Calculated properties

Q: What does HSE06 with spin–orbit coupling give for the interface of GaSb0.75As0.25 with Al0.5In0.5As, strained to InP (110)?
A: The electron barrier from the first layer into the second is -0.182 eV, the hole barrier from the first layer into the second is 0.933 eV, the computed first layer's gap is 0.669 eV and the computed second layer's gap is 1.420 eV.

Task: estimate the HSE06 with spin–orbit coupling result for In0.875Ga0.125P/In0.9375Al0.0625P on InP(110).
Answer: electron barrier from the first layer into the second 0.098 eV, hole barrier from the first layer into the second 0.056 eV, computed first layer's gap 1.314 eV and computed second layer's gap 1.468 eV

Q: What does HSE06 with spin–orbit coupling give for the interface of Mg0.1875Zn0.8125Se with In0.125Al0.25Ga0.625As, strained to Ge (110) (remark: this method failed a lab check: barrier for electrons)?
A: The electron barrier from the first layer into the second is 0.0333 eV.

Task: estimate the a dielectric-dependent hybrid with spin–orbit coupling result for the interface of β-Ga1.5In0.5O3 with β-Al0.75In0.5Ga0.75O3, strained to β-In0.25Ga1.75O3 (010).
Answer: electron barrier from the first layer into the second 0.476 eV, computed first layer's gap 4.45 eV and computed second layer's gap 4.94 eV

Task: estimate the HSE06 with spin–orbit coupling result for the interface of GaSb0.875As0.125 with AlSb, strained to InAs (001).
Answer: electron barrier from the first layer into the second 0.535 eV, hole barrier from the first layer into the second 0.398 eV, computed first layer's gap 0.487 eV and computed second layer's gap 1.419 eV

Q: What does a dielectric-dependent hybrid with spin–orbit coupling give for the interface of PbGe0.75Ti0.25O3 with CaSnO3, strained to SrTiO3 (001) (remark: this method failed a lab check: barrier for electrons)?
A: The electron barrier from the first layer into the second is 0.873 eV.

Task: estimate the HSE06 with spin–orbit coupling result for In0.25Ga0.75As0.25Sb0.75/In0.5Al0.5As on InP(001).
Answer: electron barrier from the first layer into the second 0.0105 eV, hole barrier from the first layer into the second 1.02 eV, computed first layer's gap 0.403 eV and computed second layer's gap 1.43 eV

Q: What does HSE06 with spin–orbit coupling give for Cd0.6875Mg0.3125Se0.25Te0.75/Cd0.6875Mg0.3125Te on CdTe(001)?
A: The electron barrier from the first layer into the second is 0.230 eV, the hole barrier from the first layer into the second is -0.0404 eV, the computed first layer's gap is 1.54 eV and the computed second layer's gap is 1.73 eV.

Task: estimate the a dielectric-dependent hybrid with spin–orbit coupling result for the interface of β-In0.25Al0.75GaO3 with β-Ga0.5Al1.5O3, strained to β-AlGaO3 (010).
Answer: electron barrier from the first layer into the second 1.05 eV, computed first layer's gap 5.66 eV and computed second layer's gap 6.93 eV

Q: What does HSE06 with spin–orbit coupling give for the interface of InP with In0.5Al0.5As0.5P0.5, strained to GaP0.5625Sb0.4375 (001)?
A: The electron barrier from the first layer into the second is 0.497 eV, the hole barrier from the first layer into the second is 0.088 eV, the computed first layer's gap is 1.416 eV and the computed second layer's gap is 2.001 eV.

Task: estimate the HSE06 with spin–orbit coupling result for the interface of Ga0.5In0.5P with In0.5625Al0.4375As0.5P0.5, strained to In0.5625Al0.4375As0.5P0.5 (001).
Answer: electron barrier from the first layer into the second 0.121 eV, hole barrier from the first layer into the second 0.103 eV, computed first layer's gap 1.60 eV and computed second layer's gap 1.83 eV

Q: What does HSE06 with spin–orbit coupling give for In0.25Al0.75As0.5625P0.4375/In0.3125Ga0.6875P on GaAs(001)?
A: The electron barrier from the first layer into the second is 0.091 eV, the hole barrier from the first layer into the second is -0.134 eV, the computed first layer's gap is 2.003 eV and the computed second layer's gap is 1.960 eV.

Task: estimate the a dielectric-dependent hybrid with spin–orbit coupling result for β-Al1.5In0.5O3/β-AlIn0.5Ga0.5O3 on β-Al1.5In0.5O3(001).
Answer: electron barrier from the first layer into the second -0.654 eV, computed first layer's gap 6.105 eV and computed second layer's gap 5.141 eV

Task: estimate the HSE06 with spin–orbit coupling result for the interface of Si0.5625Ge0.40625Sn0.03125 with Si, strained to Si (110).
Answer: electron barrier from the first layer into the second -0.020 eV, hole barrier from the first layer into the second 0.560 eV, computed first layer's gap 0.583 eV and computed second layer's gap 1.123 eV

Task: estimate the HSE06 with spin–orbit coupling result for AlSb/InAs0.6875Sb0.3125 on AlSb(001).
Answer: electron barrier from the first layer into the second -1.378 eV and computed first layer's gap 1.543 eV

Q: What does HSE06 with spin–orbit coupling give for GaAs0.375P0.625/GaP on Al0.1875Ga0.8125P(001)?
A: The electron barrier from the first layer into the second is -0.00274 eV, the hole barrier from the first layer into the second is 0.308 eV, the computed first layer's gap is 1.90 eV and the computed second layer's gap is 2.21 eV.

Task: estimate the HSE06 with spin–orbit coupling result for In0.5Ga0.5P/In0.625Al0.25Ga0.125As0.25P0.75 on GaAs(001).
Answer: electron barrier from the first layer into the second -0.0380 eV, hole barrier from the first layer into the second -0.0983 eV, computed first layer's gap 1.94 eV and computed second layer's gap 1.80 eV

Q: What does HSE06 with spin–orbit coupling give for the interface of Al0.6875Ga0.3125As0.375Sb0.625 with Al0.5In0.5As, strained to InP (001)?
A: The electron barrier from the first layer into the second is -0.520 eV, the hole barrier from the first layer into the second is 0.556 eV, the computed first layer's gap is 1.392 eV and the computed second layer's gap is 1.429 eV.

Task: estimate the HSE06 with spin–orbit coupling result for the interface of InAs with Al0.3125In0.6875As, strained to InP (001).
Answer: electron barrier from the first layer into the second 0.438 eV, hole barrier from the first layer into the second 0.246 eV, computed first layer's gap 0.319 eV and computed second layer's gap 1.003 eV

Q: What does HSE06 with spin–orbit coupling give for the interface of Ga0.5In0.5As with AlSb0.4375As0.5625, strained to AlSb0.4375As0.5625 (001)?
A: The electron barrier from the first layer into the second is 0.797 eV, the hole barrier from the first layer into the second is 0.103 eV, the computed first layer's gap is 0.654 eV and the computed second layer's gap is 1.554 eV.

Task: estimate the HSE06 with spin–orbit coupling result for the interface of Ga0.0625Al0.9375Sb with In0.0625Al0.9375As0.25Sb0.75, strained to InAs (001).
Answer: electron barrier from the first layer into the second -0.073 eV, hole barrier from the first layer into the second 0.145 eV, computed first layer's gap 1.387 eV and computed second layer's gap 1.459 eV

Q: What does HSE06 with spin–orbit coupling give for the interface of Ga0.75Al0.25P with ZnSe0.5S0.5, strained to AlP (110) (remark: this method failed a lab check: barrier for electrons)?
A: The electron barrier from the first layer into the second is 0.0414 eV.

Q: What does HSE06 with spin–orbit coupling give for Al0.875Ga0.125As0.3125P0.6875/Al0.75Ga0.25P on AlAs0.125P0.875(110)?
A: The electron barrier from the first layer into the second is 0.0294 eV, the hole barrier from the first layer into the second is 0.163 eV, the computed first layer's gap is 2.03 eV and the computed second layer's gap is 2.22 eV.

Q: What does HSE06 with spin–orbit coupling give for GaAs0.1875Sb0.8125/Al0.0625Ga0.9375As0.5Sb0.5 on InP(001)?
A: The electron barrier from the first layer into the second is -0.137 eV, the hole barrier from the first layer into the second is 0.331 eV, the computed first layer's gap is 0.630 eV and the computed second layer's gap is 0.824 eV.